Calculated properties

formula; space group; theory; result
HfNiCuIn; F-43m; mBEEF; cell volume (16 atoms) 244.5 Å³
C₆Ge₃Sn; I-4m2; PET-OMAD-S (machine-learned potential); "cell volume (20 atoms) 226.7 Å³; volume per atom 11.34 Å³"
La4N2S3; C2/c; DFT-HSE06; "cell volume 850.1 Å³; number of atoms in the cell 36"
FeB-type TiSi; Pnma; MS-B86bl; "cell volume 119.0 Å³; number of formula units Z 4; volume per atom 14.88 Å³"
AsPPbZn; P3m1; PBE+D3; cell volume (4 atoms) 101.5 Å³
MgS₂Sr; R-3m; PW91; "cell volume (hexagonal axes) 270.1 Å³; number of formula units Z 3"
AsNaTe; R-3; DFT-r2SCAN; "cell volume (hexagonal axes) 1717 Å³; number of formula units Z 18"
BiLiS₂; Fd-3m; DFT-HSE06; "cell volume 1368 Å³; number of formula units Z 16"
IrY; P6₃/mmc; DFT-r2SCAN; cell volume (Z = 2) 91.22 Å³
Nb₂O₅Zr; R-3; r²SCAN+rVV10; cell volume (hexagonal axes, 240 atoms) 3238 Å³
TlBiS2; R-3m; PBE0; cell volume (hexagonal axes, Z = 3) 328.0 Å³
Hf3NbAl2C2; P3m1; DFT-r2SCAN; cell volume (Z = 1) 127.8 Å³
Ca₆Ni₂Sn; Immm; DFT-r2SCAN; cell volume (Z = 4) 1009 Å³
Ag₄Ca₂MgZn₃; P-4m2; DFT-r2SCAN; "cell volume 207.3 Å³; number of atoms in the cell 10"
CuMn; P4/nmm; DFT-r2SCAN; "cell volume 51.68 Å³; number of formula units Z 2"
GeNi₆P₂; P-62c; DFT-r2SCAN; "cell volume 201.2 Å³; number of atoms in the cell 18; volume per atom 11.18 Å³"